pseudowollastonite-type barium metagermanate (BaGeO3) / r²SCAN / molar heat capacity at constant volume at 50 K 25.0 J/(mol K) / molar heat capacity at constant volume at 100 K 53.0 J/(mol K) / molar heat capacity at constant volume at 200 K 82.5 J/(mol K) / molar heat capacity at constant volume at 298 K 97.5 J/(mol K) / molar heat capacity at constant volume at 600 K 115.5 J/(mol K) / molar heat capacity at constant volume at 1000 K 121.0 J/(mol K)
Ba2ZrSnO6 in Fm-3m, no. 225 / r²SCAN / molar heat capacity at constant volume at 50 K 42 J/(mol K) / molar heat capacity at constant volume at 100 K 103 J/(mol K) / molar heat capacity at constant volume at 200 K 173 J/(mol K) / molar heat capacity at constant volume at 298 K 205 J/(mol K) / molar heat capacity at constant volume at 600 K 236 J/(mol K) / molar heat capacity at constant volume at 1000 K 244 J/(mol K)
ScRu2BP in Cmcm, no. 63 / PBEsol+DMFT / electronic heat capacity coefficient 5.475 mJ/(mol K²)
BaPdP in P6_3/mmc, no. 194 / r²SCAN / entropy at 298.15 K 119.94 J/(mol K)
RhPt12Cu3 in P4/mmm, no. 123 / r²SCAN / energy above the convex hull 5 meV/atom / energy of cohesion 5.44 eV atom⁻¹ / density of states at the Fermi level 0.92 per eV per atom / γ_bare 34.6 mJ/(mol K²) / volumetric mass density 18.77 g/cm³ / heat of formation with spin-orbit effects included -0.096 eV atom⁻¹
BaNb5O8 in P4/m, no. 83 / PBEsol+DMFT / electronic heat capacity coefficient 5.11 mJ/(mol K²)
IrCo4 in I4/m, no. 87, (100) surface plane, d_slab = 8.4 Å / PBEsol+DMFT / electronic heat capacity coefficient 85.25 mJ/(mol K²)
CaLa3As4 in Pm-3m, no. 221 / r²SCAN+rVV10 / energy above the convex hull 88 meV/atom / energy of cohesion 5.00 eV atom⁻¹ / density of states at the Fermi level 0.65 per eV per atom / γ_bare 12.24 mJ/(mol K²) / volumetric mass density 5.44 g/cm³
Mg2Rh3Sb2 in R3m, no. 160 / r²SCAN / energy above the convex hull 0.0 meV/atom / energy of cohesion 4.19 eV atom⁻¹ / density of states at the Fermi level 0.19 per eV per atom / γ_bare 3.08 mJ/(mol K²) / volumetric mass density 8.23 g/cm³ / heat of formation with spin-orbit effects included -0.634 eV atom⁻¹
Y8Si11 in Imm2 / r²SCAN, harmonic / entropy of lattice vibrations at 298 K at the r2SCAN level 519 J/(mol K) / highest Γ-point phonon frequency without LO-TO splitting (r2SCAN) 438 cm⁻¹ / r²SCAN minimum phonon frequency (negative if imaginary, otherwise set to 0) 0 cm⁻¹ / frequency of the lowest-lying optic mode at the Brillouin-zone centre (r²SCAN, imaginary taken as negative) 75 cm⁻¹ / mode-averaged phonon frequency ω_avg from the r2SCAN meta-GGA 219 cm⁻¹ / zero-point energy (r2SCAN) 40.8 meV/atom
Mn6O in P-31m, no. 162, ε_[11-20] = -1.5%, uniaxial / PBEsol+DMFT / electronic heat capacity coefficient 36.477 mJ/(mol K²)
TiPtSi in Pnma, no. 62 / r²SCAN / S_vib(50 K) 6.0 J/(mol K) / S_vib(100 K) 23.1 J/(mol K) / S_vib(200 K) 56.1 J/(mol K) / S_vib(298 K) 81.3 J/(mol K) / S_vib(600 K) 130.2 J/(mol K) / S_vib(1000 K) 167.7 J/(mol K)
YScW2C3 in Cm / r²SCAN / energy above the convex hull 25 meV/atom / energy of cohesion 7.15 eV atom⁻¹ / density of states at the Fermi level 0.24 per eV per atom / γ_bare 3.92 mJ/(mol K²) / volumetric mass density 9.14 g/cm³ / heat of formation with spin-orbit effects included -0.432 eV atom⁻¹
Cu7Te4 in P-3m1 / r²SCAN / energy above the convex hull 0.0 meV/atom / energy of cohesion 3.38 eV atom⁻¹ / density of states at the Fermi level 0.27 per eV per atom / γ_bare 7.0 mJ/(mol K²) / volumetric mass density 7.31 g/cm³ / heat of formation with spin-orbit effects included -0.075 eV atom⁻¹
Co14Al in P4_2/mnm, no. 136 / r²SCAN / energy above the convex hull 94 meV/atom / energy of cohesion 4.63 eV atom⁻¹ / density of states at the Fermi level 0.92 per eV per atom / γ_bare 32.4 mJ/(mol K²) / volumetric mass density 8.56 g/cm³
amorphous C:H (30 at.% H, mass density 1.951 g cm⁻³) / r²SCAN+rVV10 (remark: a learned potential made the glass) / vibrational entropy S_vib at room temperature 0.660 k_B per atom / energy of zero-point motion 209 meV/atom